Simulation summary

formula	symmetry	method	result
intermetallic InBi	P4/nmm	PET-OMAD-S (machine-learned potential)	unit-cell volume 116.1 Å³; number of formula units Z 2; volume per atom 29.03 Å³
Cd3AsCl3	Pm	GAM	unit cell volume 242.8 Å³; number of atoms in the cell 7
C15H13ClNO2PSe	P-1	r²SCAN+rVV10	conventional cell volume 746.0 Å³; number of formula units Z 2
MgSnGe2O4	Cm	rev-vdW-DF2	unit cell volume (Z = 2) 222.6 Å³